r2SCAN gives La2PdSi3 in Fmmm a formation energy per atom of -0.98 eV/atom. r2SCAN predicts that a randomly substituted solid solution of BaIr1.5Fe0.5P2 in I4/mmm has a formation energy per atom of -0.94 eV/atom. r2SCAN + SOC predicts that RhTe6Cl3 in R-3c has an energy separation between the VBM and the split-off band of 0.77 eV, a valence-band spin splitting of 0.00 meV, a valence-band spin-splitting strength αv of 0.00 eV Å, a CB spin splitting of 0.00 meV and a conduction-band spin-splitting coefficient α of 0.00 eV Å. r2SCAN+rVV10 gives orthorhombic Cu2GeTe3(010) grown on cubic AlSb(110) (remark: this method failed a lab check: work of separation) a W_sep of 1.07 J/m^2. r2SCAN+rVV10 predicts that Rb2Pb3Cl8 in C2/m has a nearest-neighbour bond length d(Pb–Cl) of 2.82 Å and a nearest-neighbour bond length d(Rb–Cl) of 3.22 Å. HSE06 gives the (110) surface of Sr2CaBN3 in P4/mmm (10.4 Å film) a theoretical bandgap energy of 1.68 eV. HSE06+BSE gives CsKTiF6 in P312 (using the CsKZrF6 cell parameters) a ground-state direct-exciton binding energy of 4.260 eV, a first bright exciton energy EX of 4.031 eV and a n at 589 nm including e–h interaction of 1.501. r2SCAN gives MgGaAl in F-43m a real part of the dielectric constant at a wavelength of 633 nm of 34 and a dielectric loss factor ε″ at 633 nm wavelength of 26. r2SCAN shifted to the HSE06 gap gives RaLaZnRuO6 in Cm a theoretical optical absorption onset relative to Eg of 0.10 eV, a photon energy hν at the 10 per micron onset of direct absorption of 2.94 eV, a direct optical absorption coefficient α at λ = 589 nm of 0.00 per μm and an ideal solar conversion efficiency of a 0.5 micron thick PV cell without phonon-assisted absorption of 8.9 %. r2SCAN+rVV10 predicts that B38C31N20H11 glass (ρ = 3.148 g/cm³) (remark: a learned potential made the glass; the glass is under strong stress; this method failed its lab check; its conductivities tend to be low) has a thermal conductivity at 300 K from Allen-Feldman theory of 2.14 W/m·K and a thermal diffusivity at 300 K of 0.889 mm²/s. r2SCAN+rVV10 gives Tl8HgO4 in C2/m a real part of the dielectric constant at a wavelength of 633 nm of 8.3 and a dielectric loss factor ε″ at 633 nm wavelength of 7.8. SCAN+rVV10 predicts that Rb2NaInI4 in P2/m has a formation energy per atom of -1.48 eV/atom. r2SCAN+U gives Bi2NiAlO6 in R3 a phonon free energy at 50 K of 59 meV/atom, a phonon free energy at 100 K of 57 meV/atom, a phonon free energy at 200 K of 47 meV/atom, a phonon free energy at 298 K of 29 meV/atom, a phonon free energy at 600 K of -64 meV/atom and a phonon free energy at 1000 K of -244 meV/atom. PBEsol gives Ag2PbSe3 in Cmc21 a ρ of 6.539 g/cm³, a mean nearest-neighbour (NN) spacing of 2.595 Å, a unit cell dimension a of 12.91 Å, a unit cell dimension b of 7.371 Å, a lattice constant c of 7.041 Å and a mean Se–neighbor distance (4 nearest neighbors) of 2.629 Å. r2SCAN gives Y5IrAu4 in P4/mmm a reflectance dip wavelength of 440 nm and a dip reflectance of 31 %. HSE06 gives TlCuCd2Sb2Se2S4 in I-4 an a-axis lattice thermal conductivity at 300 K (BTE, HSE06) of 0.26 W/m·K, a κL along b at 300 K (BTE, HSE06) of 0.26 W/m·K, a component of the lattice thermal conductivity tensor along c at 300 K (DFT-HSE06, BTE) of 0.31 W/m·K, a phonon mean free path at 50% cumulative lattice thermal conductivity at 300 K (BTE, HSE06) of 1.8 nm, a κL,avg (300 K, isotopically pure, BTE, HSE06) of 0.27 W/m·K and a τ_4ph⁻¹/τ_tot⁻¹ for heat-carrying phonons at T = 300 K (HSE06, Boltzmann equation) of 21.9 %.